Computed values

Formula; Space group; Method; Remark; Result
SbPbAsO6; P312; MACE-MPA-0 (machine-learned potential); -; "unit cell volume 128.4 Å³; number of formula units Z 1; volume per atom 14.27 Å³"
Cs2RhCl2Br4; I4/mmm; SevenNet-0 (machine-learned potential); -; "conventional cell volume 647.6 Å³; number of formula units Z 2; volume per atom 35.98 Å³"
Cs2NaGaF6; Fm-3m; PET-OMAD-S (machine-learned potential); -; "cell volume 648.5 Å³; number of formula units Z 4"
BeSiS3; Pmna; r²SCAN; -; "unit cell volume 772.4 Å³; number of atoms in the cell 40"
Ba2OsBiO6; R-3; HISS; not the ground state; "unit cell volume (hexagonal axes) 452.8 Å³; number of formula units Z 3"
spinel ZnGa2O4; Fd-3m; GGA-PBEsol; -; "volume of the unit cell 582.6 Å³; number of atoms in the cell 56"
Sc7NbB24O48; P1; r²SCAN; -; "volume of the unit cell 903.2 Å³; number of atoms in the cell 80"
B-Nb2O5; -; BLYP; -; unit cell volume (Z = 4) 360.9 Å³
Cs2CaClI3; Immm; PET-OMat-S (machine-learned potential); -; "unit cell volume (14 atoms) 672.2 Å³; volume per atom 48.01 Å³"
SrMn2Co2Ge3; P4mm; r²SCAN; -; volume of the unit cell (8 atoms) 139.9 Å³
Ti5Ru3; P4/mmm; MACE-MPA-0 (machine-learned potential); -; conventional cell volume (8 atoms) 119.7 Å³
Ba2ZnWO6; R-3m; GGA-PBEsol; -; "cell volume (hexagonal axes, Z = 6) 820.2 Å³; volume per atom 13.67 Å³"
BaZnSbF; P4/nmm; r²SCAN; -; "conventional cell volume (8 atoms) 193.6 Å³; volume per atom 24.20 Å³"
ordered NiIn0.5Al1.5; Fmm2; MACE-MPA-0 (machine-learned potential); -; "cell volume V 362.1 Å³; number of atoms in the cell 24; volume per atom 15.09 Å³"
V3Al; P63/mmc; r²SCAN+rVV10; -; "cell volume 110.4 Å³; number of atoms in the cell 8; volume per atom 13.80 Å³"
Zn2SnO4; Cmmm; GGA-PBEsol; -; "unit cell volume 163.8 Å³; number of atoms in the cell 14; volume per atom 11.70 Å³"
Cs3Mn2Br8; R-3m; r²SCAN+U+rVV10; -; "cell volume V (hexagonal axes) 1447 Å³; number of formula units Z 3"
CuPt3CrS5; P1; r²SCAN+rVV10; -; "cell volume V 350.8 Å³; number of formula units Z 2; volume per atom 17.54 Å³"
Al7P2BiSb4; R3m; r²SCAN; -; "unit cell volume (hexagonal axes) 1139 Å³; number of atoms in the cell 42"
InN; F-43m; PBE0; -; volume of the conventional unit cell (Z = 4) 123.7 Å³
Eu2MgZnAl6; C222; r²SCAN; -; "volume of the unit cell 427.3 Å³; number of atoms in the cell 20"
Li5In4; P-3m1; PET-OMAD-S (machine-learned potential); -; "conventional cell volume (Z = 1) 169.6 Å³; volume per atom 18.84 Å³"
PtPd3; Cmmm; optPBE-vdW; -; "conventional cell volume (Z = 2) 124.3 Å³; volume per atom 15.54 Å³"
Ni5Ta3O12; R-3; r²SCAN+U; -; volume of the unit cell (hexagonal axes, 120 atoms) 1288 Å³
AlB2-type LuB2; -; GGA-PBEsol; -; conventional cell volume (3 atoms) 32.74 Å³
YZrGe; P4/nmm; optB88-vdW; -; "cell volume V 139.8 Å³; number of atoms in the cell 6"
Ho2MgSi2; P4/mbm; r²SCAN; -; "volume of the unit cell 212.4 Å³; number of formula units Z 2"
TiTa; Pm-3m; EAM (force field); -; "unit cell volume 35.69 Å³; number of atoms in the cell 2; volume per atom 17.85 Å³"
C3NCl; P21/m; r²SCAN+D4; -; unit-cell volume (Z = 2) 175.9 Å³
BaAg2F6; C2/c; r²SCAN; -; "unit cell volume 662.4 Å³; number of formula units Z 4; volume per atom 18.40 Å³"
Ti3W2MoB4; Amm2; r²SCAN; -; "unit-cell volume 226.0 Å³; number of formula units Z 2"
Ba2CaSeO6; Fm-3m; DFT-LDA; -; unit cell volume (40 atoms) 526.6 Å³